{"formula": "Fm-3m BaF2(110) on F-43m DyNiSb(110)", "xc": "r2SCAN+rVV10", "interfacial work of separation [J/m²]": 1.09, "shortest interfacial contact distance [Å]": 2.17, "interface dipole barrier [eV]": -1.38}
{"formula": "Ag(100) [Fm-3m] on top of SrHfO3(010) [Pnma]", "xc": "r2SCAN+rVV10", "remark": "this method failed a lab check: work of separation", "interfacial work of separation [J/m²]": 1.12}
{"formula": "MgSb2O6(001) [P42/mnm] on top of Si(111) [Fd-3m]", "xc": "r2SCAN+rVV10", "interfacial work of separation [J/m²]": 3.55, "shortest interfacial contact distance [Å]": 1.67, "interface dipole barrier [eV]": 0.289}
{"formula": "SnS(100) [Pnma] on top of Ba2Bi2O5(10-1) [P21/c]", "xc": "r2SCAN+rVV10", "interfacial work of separation [J/m²]": 0.555, "shortest interfacial contact distance [Å]": 2.18, "interface dipole barrier [eV]": 1.87}
{"formula": "R-3m AgScO2(01-12) on Fm-3m CsH(100)", "xc": "r2SCAN+rVV10", "interfacial work of separation [J/m²]": 0.610, "shortest interfacial contact distance [Å]": 2.11, "interface dipole barrier [eV]": 2.01}
{"formula": "CaCd2As2(10-11) [P-3m1] on top of AuI(001) [P42/ncm]", "xc": "r2SCAN+rVV10", "interfacial work of separation [J/m²]": 0.28, "shortest interfacial contact distance [Å]": 3.22, "interface dipole barrier [eV]": 0.24}
{"formula": "R-3m RbDyO2(10-14) on R-3m Bi2Te3(0001)", "xc": "r2SCAN+rVV10", "interfacial work of separation [J/m²]": 0.31, "shortest interfacial contact distance [Å]": 3.50, "interface dipole barrier [eV]": -0.80}
{"formula": "NdAlO3(10-14) [R-3c] on top of LaAlO3(110) [Pm-3m]", "xc": "r2SCAN+rVV10", "interfacial work of separation [J/m²]": 3.68, "shortest interfacial contact distance [Å]": 1.88, "interface dipole barrier [eV]": 0.358}
{"formula": "I-42d CuAlSe2(101) on I-42d ZnSnP2(101), fit 2", "xc": "r2SCAN+rVV10", "interfacial work of separation [J/m²]": 1.13, "shortest interfacial contact distance [Å]": 2.17}
{"formula": "film of Sb(0001) on MnP-structured NiGe(011)", "xc": "r2SCAN+rVV10", "interfacial work of separation [J/m²]": 0.78, "work of adhesion Wad (at most 2γ_metal) [J/m²]": 0.60, "Young's contact angle [deg]": 0, "interfacial separation [Å]": 2.01}
{"formula": "RuSe2(100) [Pa-3] on top of GeO2(100) [P42/mnm], fit 2", "xc": "r2SCAN+rVV10", "interfacial work of separation [J/m²]": 0.725, "shortest interfacial contact distance [Å]": 2.26, "interface dipole barrier [eV]": -1.06}
{"formula": "film of Zr(0001) on C-terminated ζ-Fe2N-structured W2C(110)", "xc": "r2SCAN+rVV10", "remark": "this method failed its lab check", "interfacial work of separation [J/m²]": 4.62, "work of adhesion Wad (at most 2γ_metal) [J/m²]": 3.90, "Young's contact angle [deg]": 0}
{"formula": "Cu2ZnGeS4(001) [I-42m] on top of CaTiO3(010) [Pnma]", "xc": "r2SCAN+rVV10", "interfacial work of separation [J/m²]": 0.92, "shortest interfacial contact distance [Å]": 1.92, "interface dipole barrier [eV]": -0.11}
{"formula": "Fm-3m NiO(100) on P4/nmm PrOBr(001)", "xc": "r2SCAN+rVV10", "interfacial work of separation [J/m²]": 0.439, "shortest interfacial contact distance [Å]": 2.96, "interface dipole barrier [eV]": 0.429}
{"formula": "SrPd5(10-10) [P6/mmm] on top of Ga2O3(10-11) [R-3c]", "xc": "r2SCAN+rVV10", "remark": "this method failed a lab check: work of separation", "interfacial work of separation [J/m²]": 1.89}
{"formula": "CdCN2(11-20) [R-3m] on top of MgCl2(0001) [P-3m1]", "xc": "r2SCAN+rVV10", "interfacial work of separation [J/m²]": 0.24, "shortest interfacial contact distance [Å]": 3.02, "interface dipole barrier [eV]": 0.47}
{"formula": "Fe(100) [Im-3m] on top of MgO(100) [Fm-3m]", "xc": "r2SCAN+rVV10", "remark": "this method failed a lab check: work of separation", "interfacial work of separation [J/m²]": 2.01}
{"formula": "YCu5(10-10) [P6/mmm] on top of Cs2S(101) [Pnma]", "xc": "r2SCAN+rVV10", "remark": "this method failed a lab check: work of separation", "interfacial work of separation [J/m²]": 0.76}
{"formula": "MgO(100) [Fm-3m] on top of AgAlO2(10-10) [P63/mmc]", "xc": "r2SCAN+rVV10", "interfacial work of separation [J/m²]": 0.776, "shortest interfacial contact distance [Å]": 2.19, "interface dipole barrier [eV]": -0.126}
{"formula": "bilayer CoNiTe4", "xc": "r2SCAN+rVV10", "remark": "this method failed a lab check: work of separation", "work of adhesion [J/m²]": 0.707}
{"formula": "PtIn2(111) [Fm-3m] on top of AlSb(111)B [F-43m], fit 2", "xc": "r2SCAN+rVV10", "remark": "this method failed a lab check: work of separation", "interfacial work of separation [J/m²]": 1.26}
{"formula": "PdP2O6(210) [Pmna] on top of Ge2Sb2Te5(0001) [P-3m1]", "xc": "r2SCAN+rVV10", "interfacial work of separation [J/m²]": 0.67, "shortest interfacial contact distance [Å]": 2.55, "interface dipole barrier [eV]": 2.67}
{"formula": "InGaO3(0001) [P63/mmc] on top of LaInO3(110) [Pnma]", "xc": "r2SCAN+rVV10", "interfacial work of separation [J/m²]": 2.31, "shortest interfacial contact distance [Å]": 1.80, "interface dipole barrier [eV]": -0.332}
{"formula": "Sr3SnO(100) [Pm-3m] on top of HfO2(001) [P42/nmc]", "xc": "r2SCAN+rVV10", "remark": "this method failed a lab check: work of separation", "interfacial work of separation [J/m²]": 1.80}
{"formula": "CuInSe2(103) [I-42d] on top of CuAlTe2(103) [I-42d], fit 2", "xc": "r2SCAN+rVV10", "interfacial work of separation [J/m²]": 1.40, "shortest interfacial contact distance [Å]": 2.42, "interface dipole potential step [eV]": -0.27}
{"formula": "MoO2(010) [P21/c] on top of In2Ge2O7(110) [C2/m]", "xc": "r2SCAN+rVV10", "remark": "this method failed a lab check: work of separation", "interfacial work of separation [J/m²]": 1.77}
{"formula": "SrGa4(112) [I4/mmm] on top of MoP(10-10) [P-6m2]", "xc": "r2SCAN+rVV10", "interfacial work of separation [J/m²]": 1.91, "shortest interfacial contact distance [Å]": 2.38, "ΔΦ (SrGa4 relative to MoP) [eV]": -1.56}
{"formula": "Sc2Se3(001) [Fddd] on top of Dy2O3(110) [Ia-3]", "xc": "r2SCAN+rVV10", "interfacial work of separation [J/m²]": 1.19, "shortest interfacial contact distance [Å]": 1.98, "interface dipole barrier [eV]": 1.87}
{"formula": "PtCoO2(01-12) [R-3m] on top of Mg(0001) [P63/mmc]", "xc": "r2SCAN+rVV10", "interfacial work of separation [J/m²]": 2.58, "shortest interfacial contact distance [Å]": 2.02, "ΔΦ (PtCoO2 relative to Mg) [eV]": 1.21}
{"formula": "Os(0001) on C-ended W2C(110) (ζ-Fe2N structure)", "xc": "r2SCAN+rVV10", "interfacial work of separation [J/m²]": 4.11, "work of adhesion Wad (at most 2γ_metal) [J/m²]": 4.11, "Young's contact angle [deg]": 82.7, "interfacial separation [Å]": 1.66}
{"formula": "CdO(100) [Fm-3m] on top of SiO2(01-11) [P3221]", "xc": "r2SCAN+rVV10", "interfacial work of separation [J/m²]": 1.34, "shortest interfacial contact distance [Å]": 1.61, "interface dipole barrier [eV]": -1.57}
{"formula": "PaAs2(001) [P4/nmm] on top of ScF3(100) [Pm-3m]", "xc": "r2SCAN+rVV10", "remark": "this method failed a lab check: work of separation", "interfacial work of separation [J/m²]": 0.841}